GFN1-xTB (tight binding) predicts that zinc-blende GaAs (F-43m) has a volume of the conventional unit cell (8 atoms) of 192.5 Å³. DFT (r2SCAN) gives hexagonal Ba3RuN3 (P63/m, no. 176) a volume of the conventional unit cell of 322.9 Å³ and a number of formula units Z of 2. vdW-DF-C09 predicts that tetragonal BaMnIrAs2 (I-4m2, no. 119) has a volume of the conventional unit cell of 205.7 Å³ and a number of formula units Z of 2. DFT (r2SCAN) predicts that Sc2AgHg (Fm-3m) has a volume of the conventional unit cell (Z = 4) of 330.1 Å³. DFT (r2SCAN) predicts that hexagonal CaMgGe (P-62m, no. 189) has a volume of the conventional unit cell (9 atoms) of 206.9 Å³. HSEsol predicts that tetragonal NaGaSiS4 (I-4, no. 82) has a volume of the conventional unit cell of 324.2 Å³ and a number of atoms in the cell of 14. PW91 gives rhombohedral In2PAs (R3m, no. 160) a volume of the conventional unit cell (hexagonal axes) of 332.9 Å³ and a number of formula units Z of 3. DFT (r2SCAN) gives tetragonal La2BeP4 (I-42d, no. 122) a volume of the conventional unit cell (Z = 4) of 605.6 Å³. MACE-MPA-0 (machine-learned potential) predicts that hexagonal TaMn6Al3As3 (P-6m2, no. 187) has a volume of the conventional unit cell (Z = 1) of 183.2 Å³. rMS-RPBEl gives monoclinic HfZr2Ti3Al6 (C2/m, no. 12) a volume of the conventional unit cell of 427.0 Å³, a number of atoms in the cell of 24 and a volume per atom of 17.79 Å³. DFT (r2SCAN) gives cubic Ru2FeSi (Fm-3m, no. 225) a volume of the conventional unit cell (16 atoms) of 202.6 Å³ and a volume per atom of 12.66 Å³. DFT (PBE) gives Cs6Au3Bi (C2/m) a volume of the conventional unit cell of 1370 Å³, a number of atoms in the cell of 20 and a volume per atom of 68.51 Å³.